DFT results

formula & space group & functional & result \\
\hline
CoRuO$_4$ (cobalt ruthenium oxide) & #14 & r2SCAN+U & elastic constant C$_{11}$ 342 GPa; elastic constant C$_{12}$ 173 GPa; elastic constant C$_{13}$ 146 GPa; elastic constant C$_{22}$ 253 GPa; elastic constant C$_{23}$ 166 GPa; elastic constant C$_{33}$ 379 GPa \\
Bi$_3$In$_4$S$_{10}$ (bismuth indium sulfide) & #2 & r2SCAN & elastic constant C$_{45}$ 0.0 GPa; elastic constant C$_{46}$ 0.1 GPa; elastic constant C$_{56}$ 2.2 GPa \\
intermetallic ScPdZnAl & #216 & r2SCAN & elastic constant C$_{11}$ 145 GPa; elastic constant C$_{12}$ 106 GPa; elastic constant C$_{44}$ 64.3 GPa \\
B35 iron germanide & - & r2SCAN & elastic constant C$_{11}$ 222 GPa; elastic constant C$_{12}$ 73.4 GPa; elastic constant C$_{13}$ 51.7 GPa; elastic constant C$_{33}$ 251 GPa; elastic constant C$_{44}$ 46.3 GPa \\
Sr3Ru2O9 & P-1 & r2SCAN & elastic constant C$_{24}$ -12.8 GPa; elastic constant C$_{25}$ -1.2 GPa; elastic constant C$_{26}$ -15.3 GPa; elastic constant C$_{34}$ -17.7 GPa; elastic constant C$_{35}$ 0.6 GPa; elastic constant C$_{36}$ -2.4 GPa \\
intermetallic Nb$_2$CoIrSn$_2$ & #6 & r2SCAN & elastic constant C$_{44}$ 84.0 GPa; elastic constant C$_{55}$ 84.0 GPa; elastic constant C$_{66}$ 76.5 GPa; elastic constant C$_{15}$ 5.8 GPa; elastic constant C$_{25}$ -3.0 GPa; elastic constant C$_{35}$ 0.9 GPa \\
C$_6$H$_{12}$K$_2$MnN$_8$O$_{16}$ & #2 & r2SCAN+U+rVV10 & elastic constant C$_{44}$ 13.7 GPa; elastic constant C$_{55}$ 11.4 GPa; elastic constant C$_{66}$ 8.8 GPa; elastic constant C$_{14}$ -0.4 GPa; elastic constant C$_{15}$ -3.9 GPa; elastic constant C$_{16}$ 0.8 GPa \\
Te (tellurium) & #166 & r2SCAN+rVV10 & elastic constant C$_{11}$ 58.1 GPa; elastic constant C$_{12}$ 18.1 GPa; elastic constant C$_{13}$ 12.9 GPa; elastic constant C$_{33}$ 30.2 GPa; elastic constant C$_{44}$ 7.8 GPa; elastic constant C$_{14}$ -0.8 GPa \\
SrV4O8 & C2/m & r2SCAN+U & elastic constant C$_{11}$ 211 GPa; elastic constant C$_{12}$ 72.7 GPa; elastic constant C$_{13}$ 32.2 GPa; elastic constant C$_{22}$ 184 GPa; elastic constant C$_{23}$ 31.1 GPa; elastic constant C$_{33}$ 119 GPa \\
MgIn$_2$F$_4$ (magnesium indium fluoride) & #15 & r2SCAN & elastic constant C$_{11}$ 65.2 GPa; elastic constant C$_{12}$ 7.0 GPa; elastic constant C$_{13}$ 5.3 GPa; elastic constant C$_{22}$ 43.6 GPa; elastic constant C$_{23}$ 16.1 GPa; elastic constant C$_{33}$ 62.4 GPa \\
intermetallic BaAlSn$_3$ & #63 & r2SCAN & elastic constant C$_{44}$ 20.0 GPa; elastic constant C$_{55}$ 12.9 GPa; elastic constant C$_{66}$ 16.1 GPa \\
CdBeTe$_2$ (cadmium beryllium telluride) & #122 & r2SCAN+rVV10 and r2SCAN & elastic constant C$_{11}$ 76.2 GPa; elastic constant C$_{12}$ 40.9 GPa; elastic constant C$_{13}$ 40.0 GPa; elastic constant C$_{33}$ 66.2 GPa; elastic constant C$_{44}$ 31.8 GPa; elastic constant C$_{66}$ 32.4 GPa \\
InPSe3S & P1, triclinic & r2SCAN+rVV10 & elastic constant C$_{24}$ -0.9 GPa; elastic constant C$_{25}$ 0.2 GPa; elastic constant C$_{26}$ 2.2 GPa; elastic constant C$_{34}$ 1.9 GPa; elastic constant C$_{35}$ -1.8 GPa; elastic constant C$_{36}$ -0.7 GPa \\
intermetallic ZrRhGa$_2$ & #63 & r2SCAN & elastic constant C$_{44}$ 71.4 GPa; elastic constant C$_{55}$ 107 GPa; elastic constant C$_{66}$ 46.1 GPa \\
UBa$_2$Tl$_3$S$_6$ & No. 12 & r2SCAN+rVV10 & elastic constant C$_{44}$ 16.9 GPa; elastic constant C$_{55}$ 22.7 GPa; elastic constant C$_{66}$ 17.9 GPa; elastic constant C$_{15}$ -6.1 GPa; elastic constant C$_{25}$ 7.0 GPa; elastic constant C$_{35}$ 1.1 GPa \\
BaSr$_2$Hf$_2$O$_7$ (barium strontium hafnium oxide) & #139 & r2SCAN & elastic constant C$_{11}$ 299 GPa; elastic constant C$_{12}$ 63.5 GPa; elastic constant C$_{13}$ 78.8 GPa; elastic constant C$_{33}$ 268 GPa; elastic constant C$_{44}$ 74.0 GPa; elastic constant C$_{66}$ 77.5 GPa \\